Computed values

Li8PbO6 [R-3], Sb on Pb's site, in the growth that favours it most; r2SCAN with HSE06 band edges (remark: further charges may be stable); E_f(q = +1, E_F = E_VBM) -2.19 eV; E_f(q = -1, E_F = E_VBM) 5.26 eV
Cu2ScInO4 [No. 164], Zr replacing Sc (ZrSc), in the growth limit that most favours this defect; r2SCAN with HSE06 band edges (remark: further charges may be stable); E_f(q = 0, E_F = E_VBM) 1.73 eV
SrVO2(SeO3)F [No. 61], F-on-O antisite (F_O), Wyckoff position 8c at (0.05, 0.02, 0.37), growth conditions giving the defect its lowest formation energy; r2SCAN with HSE06 band edges; E_f(q = +1, E_F = E_VBM) -2.01 eV; E_f(q = 0, E_F = E_VBM) 0.09 eV; E_f(q = -1, E_F = E_VBM) 4.72 eV
ordered Ga0.2Al0.8P [No. 44], Cr replacing Ga (CrGa), in the growth limit that most favours this defect; r2SCAN with HSE06 band edges; E_f(q = +1, E_F = E_VBM) 0.71 eV; E_f(q = 0, E_F = E_VBM) 1.56 eV; E_f(q = -1, E_F = E_VBM) 3.14 eV; E_f(q = -2, E_F = E_VBM) 5.50 eV
SrZnO2 (strontium zincate) [No. 62], native O interstitial (O_i), in the growth limit that most favours this defect; r2SCAN with HSE06 band edges; E_f(q = +1, E_F = E_VBM) 1.91 eV; E_f(q = 0, E_F = E_VBM) 1.76 eV; E_f(q = -1, E_F = E_VBM) 4.33 eV; E_f(q = -2, E_F = E_VBM) 6.70 eV
AgCuZnSiTe4 [No. 82], Cr replacing Zn (CrZn), in the growth limit that most favours this defect; r2SCAN+rVV10 with HSE06 band edges (remark: further charges may be stable); E_f(q = +1, E_F = E_VBM) 1.42 eV; E_f(q = 0, E_F = E_VBM) 1.14 eV; E_f(q = -1, E_F = E_VBM) 1.84 eV; E_f(q = -2, E_F = E_VBM) 3.75 eV
Rb2AgNbS4 [No. 70], Ag vacancy (VAg), in the growth limit that most favours this defect; r2SCAN+rVV10 with HSE06 band edges; E_f(q = +1, E_F = E_VBM) 0.80 eV; E_f(q = 0, E_F = E_VBM) 1.25 eV; E_f(q = -1, E_F = E_VBM) 2.00 eV
Ti2Ni2AlBi [No. 122], Ti vacancy (VTi), in the growth limit that most favours this defect; r2SCAN with HSE06 band edges (remark: further charges may be stable); E_f(q = 0, E_F = E_VBM) 3.46 eV; E_f(q = -1, E_F = E_VBM) 3.67 eV; E_f(q = -2, E_F = E_VBM) 4.18 eV; E_f(q = -3, E_F = E_VBM) 4.73 eV; E_f(q = -4, E_F = E_VBM) 5.45 eV
InSiTe3 [No. 162], I replacing Te (ITe), in the growth limit that most favours this defect; r2SCAN+rVV10 with HSE06 band edges (remark: further charges may be stable); E_f(q = +1, E_F = E_VBM) 0.20 eV; E_f(q = 0, E_F = E_VBM) 1.14 eV
IrSbAs [P21/c], Si on As's site, in the growth that favours it most; r2SCAN with HSE06 band edges; E_f(q = 0, E_F = E_VBM) 0.93 eV; E_f(q = -1, E_F = E_VBM) 0.93 eV
In2AlSb3 [No. 119], Mg replacing Al (MgAl), in the growth limit that most favours this defect; r2SCAN+rVV10 with HSE06 band edges; E_f(q = 0, E_F = E_VBM) 0.59 eV; E_f(q = -1, E_F = E_VBM) 0.62 eV
BiO(IO3) (bismuthyl iodate) [No. 29], Pb replacing Bi (PbBi), in equilibrium with the host's decomposition products; r2SCAN+rVV10 with HSE06 band edges (remark: further charges may be stable); E_f(q = 0, E_F = E_VBM) 1.02 eV; E_f(q = -1, E_F = E_VBM) 2.10 eV
LiGeSe2 [P-1], interstitial H, in the growth that favours it most; r2SCAN with HSE06 band edges (remark: further charges may be stable); E_f(q = +1, E_F = E_VBM) 0.18 eV; E_f(q = -1, E_F = E_VBM) 3.13 eV
Zr2ON2 [P1], Co on Zr's site, site 1a at 0.53 0.27 0.33, in the growth that favours it most; r2SCAN with HSE06 band edges; E_f(q = +2, E_F = E_VBM) 3.49 eV; E_f(q = +1, E_F = E_VBM) 3.89 eV; E_f(q = 0, E_F = E_VBM) 4.68 eV; E_f(q = -1, E_F = E_VBM) 5.67 eV; E_f(q = -2, E_F = E_VBM) 7.16 eV; E_f(q = -3, E_F = E_VBM) 9.58 eV
CuAu-I In0.5Al0.5As, Si replacing Al (SiAl), in the growth limit that most favours this defect; r2SCAN+rVV10 with HSE06 band edges; E_f(q = +1, E_F = E_VBM) -0.36 eV; E_f(q = 0, E_F = E_VBM) 1.16 eV; E_f(q = -1, E_F = E_VBM) 3.14 eV
chalcopyrite magnesium silicon arsenide, Si vacancy (VSi), in the growth limit that most favours this defect; r2SCAN with HSE06 band edges (remark: further charges may be stable); E_f(q = -4, E_F = E_VBM) 8.92 eV
TlAgTe [Pnma], Tl vacancy, in the growth that favours it most; r2SCAN+rVV10 with HSE06 band edges; E_f(q = 0, E_F = E_VBM) 0.70 eV; E_f(q = -1, E_F = E_VBM) 0.71 eV
CaAcAgTe3 [No. 11], N replacing Te (NTe), Wyck. 2e, frac. coords 0.57 0.25 0.34, defect's lowest-energy growth limit; r2SCAN+rVV10 with HSE06 band edges; E_f(q = +1, E_F = E_VBM) 3.59 eV; E_f(q = -1, E_F = E_VBM) 4.06 eV
GeSeS [No. 14], native S interstitial (S_i), in the growth limit that most favours this defect; r2SCAN+rVV10 with HSE06 band edges; E_f(q = +1, E_F = E_VBM) 0.38 eV; E_f(q = 0, E_F = E_VBM) 0.75 eV; E_f(q = -1, E_F = E_VBM) 4.28 eV
B2CS [No. 122], C-on-S antisite (CS), in the growth limit that most favours this defect; r2SCAN with HSE06 band edges; E_f(q = -2, E_F = E_VBM) 3.92 eV
BaCu2Se2 [Pnma], K on Ba's site, in the growth that favours it most; r2SCAN with HSE06 band edges; E_f(q = 0, E_F = E_VBM) 0.46 eV; E_f(q = -1, E_F = E_VBM) 0.48 eV
ThNBr (thorium nitride bromide) [No. 129], native Br interstitial (Br_i), in the growth limit that most favours this defect; r2SCAN+rVV10 with HSE06 band edges; E_f(q = +1, E_F = E_VBM) 4.48 eV; E_f(q = 0, E_F = E_VBM) 5.01 eV; E_f(q = -1, E_F = E_VBM) 5.69 eV
Y2S3 (yttrium sesquisulfide) [No. 62], S vacancy (VS), Wyckoff position 4c at (0.27, 0.25, 0.19), growth conditions giving the defect its lowest formation energy; r2SCAN with HSE06 band edges (remark: further charges may be stable); E_f(q = +2, E_F = E_VBM) -2.54 eV; E_f(q = +1, E_F = E_VBM) -1.18 eV; E_f(q = 0, E_F = E_VBM) 0.25 eV
InAsS4 [No. 82], Cr replacing In (CrIn), in the growth limit that most favours this defect; r2SCAN+rVV10 with HSE06 band edges (remark: further charges may be stable); E_f(q = +3, E_F = E_VBM) 0.86 eV; E_f(q = +2, E_F = E_VBM) 0.26 eV; E_f(q = +1, E_F = E_VBM) 0.32 eV; E_f(q = 0, E_F = E_VBM) 1.24 eV; E_f(q = -1, E_F = E_VBM) 3.15 eV; E_f(q = -2, E_F = E_VBM) 6.17 eV
ZrNBr (zirconium nitride bromide) [No. 166], Zr vacancy (VZr), in the growth limit that most favours this defect; r2SCAN+rVV10 with HSE06 band edges; E_f(q = +3, E_F = E_VBM) 4.64 eV; E_f(q = +2, E_F = E_VBM) 4.59 eV; E_f(q = +1, E_F = E_VBM) 5.92 eV; E_f(q = 0, E_F = E_VBM) 7.03 eV; E_f(q = -1, E_F = E_VBM) 8.21 eV; E_f(q = -3, E_F = E_VBM) 10.49 eV
LaZnPO [No. 129], S replacing P (SP), in the growth limit that most favours this defect; r2SCAN with HSE06 band edges; E_f(q = +1, E_F = E_VBM) -0.37 eV; E_f(q = 0, E_F = E_VBM) 1.05 eV
ZnAsF5 [No. 15], O replacing F (OF), 8f (0.22, 0.42, 0.46), growth conditions giving the lowest defect formation energy; r2SCAN with HSE06 band edges (remark: further charges may be stable); E_f(q = +1, E_F = E_VBM) -1.75 eV; E_f(q = -1, E_F = E_VBM) 3.25 eV
Ag4SiO4 [P42/n], interstitial Si, in equilibrium with the phases into which the crystal would decompose; r2SCAN with HSE06 band edges (remark: further charges may be stable); E_f(q = +4, E_F = E_VBM) 4.39 eV; E_f(q = +3, E_F = E_VBM) 4.72 eV; E_f(q = +2, E_F = E_VBM) 5.26 eV; E_f(q = +1, E_F = E_VBM) 6.91 eV; E_f(q = 0, E_F = E_VBM) 7.86 eV
KNaLaNbO5 [P4/nmm], Pm on Na's site, in the growth that favours it most; r2SCAN with HSE06 band edges; E_f(q = +2, E_F = E_VBM) -6.83 eV; E_f(q = +1, E_F = E_VBM) -2.67 eV; E_f(q = 0, E_F = E_VBM) 1.83 eV; E_f(q = -1, E_F = E_VBM) 7.12 eV
W2MoSe2S4 [No. 187], F replacing Se (FSe), in the growth limit that most favours this defect; r2SCAN+rVV10 with HSE06 band edges (remark: further charges may be stable); E_f(q = +1, E_F = E_VBM) 0.28 eV; E_f(q = 0, E_F = E_VBM) 1.33 eV; E_f(q = -1, E_F = E_VBM) 3.16 eV
orthorhombic perovskite lead zirconium oxide [No. 55], Pb vacancy (VPb), Wyckoff site 4h, x = 0.19, y = 0.12, z = 0.5, growth conditions giving the lowest defect formation energy; r2SCAN with HSE06 band edges (remark: further charges may be stable; The perfect crystal gains by a distortion that a defect or a carrier set off in another calculation, so it is probably unstable at 0 K, and these numbers are for the undistorted form); E_f(q = -2, E_F = E_VBM) 3.90 eV
Sb2Se3 [C2/m], As on Se's site, site 4i at 0.47 0 0.71, in the growth that favours it most; r2SCAN+rVV10 with HSE06 band edges; E_f(q = +1, E_F = E_VBM) 0.90 eV; E_f(q = 0, E_F = E_VBM) 0.84 eV; E_f(q = -1, E_F = E_VBM) 0.84 eV